Calculations on phase Pi Al3Si2O7(OH)3 with DFT (r2SCAN) yield a hull distance of 11 meV/atom, a crystal binding energy relative to isolated atoms of 5.75 eV atom⁻¹ and a D_calc of 3.23 g/cm3. In experiments on Al3Si2O7(OH)3 (phase pi), the density is 3.23 g/cm³. Calculations on Ba5Zr2N6 (C2/c, No. 15) with DFT (r2SCAN) yield a calculated energy gap of 1.48 eV. With SevenNet-0+D3(BJ) (machine-learned potential), we obtain for ZrTeHBr (R3m, No. 160) (remark: without LO-TO splitting) a maximum zone-center phonon frequency (no LO-TO splitting) of 1152 1/cm. Calculations on LuGa3Al2 (P-3m1, No. 164) with DFT (r2SCAN) yield an enthalpy of formation of -0.28 eV atom⁻¹. With r2SCAN+rVV10, we obtain for La2Ge2Bi (P4/mbm) an Im ε_inter at ħω = 3 eV of 14 and an Im ε_inter at ħω = 5 eV of 8.6. Calculations on RbYTe2 (P63/mmc) with r2SCAN+SOC yield an a-axis electrical conductivity per relaxation time σ/τ of the undoped material at 900 K of 0.0022 ×10¹⁸ per Ω m s. With r2SCAN+rVV10, we obtain for InPuCl4 (C2/c, No. 15) a hull distance of 61 meV/atom, a crystal binding energy relative to isolated atoms of 3.89 eV atom⁻¹, a D_calc of 4.56 g/cm3 and a ΔHf (incl. SOC) of -1.935 eV atom⁻¹. With r2SCAN+rVV10 shifted to the HSE06 gap, we obtain for C16H15ClN2OS (P-1, No. 2) a direct-transition absorption onset at α = 1 × 10⁴ cm⁻¹ of 3.66 eV, a calculated onset–gap separation (E_onset − E_gap) of 0.23 eV, a direct-transition absorption onset at α = 10 × 10⁴ cm⁻¹ of 3.89 eV, an absorption coefficient at 589 nm from direct transitions of 0.00 per μm and a η_max of an ideal 0.5 μm thick solar cell (direct transitions only) of 0.7 %. With r2SCAN+rVV10, we obtain for Ba2MnPt3Sb4 (P-4m2, No. 115) a density of states at the Fermi energy including spin-orbit interaction of 0.37 per eV per atom. With HISS, we obtain for the (11-20) surface of Pb2CdSeTe2 (P3m1) (10.9 Å film) a calculated energy gap of 1.68 eV. With PET-MAD-S 1.6 (machine-learned potential), we obtain for WRuAg2 (Cmcm, No. 63) (remark: without LO-TO splitting) a maximum zone-center phonon frequency (no LO-TO splitting) of 238 1/cm. With HSE06+D3(BJ), we obtain for MgTaVO2F8 (Cm, No. 8) a calculated min. direct gap of 4.249 eV, a Hill-averaged shear modulus GH of 12.04 GPa, a VRH Young's modulus of 31.34 GPa and an isotropic Poisson ratio (VRH) of 0.301.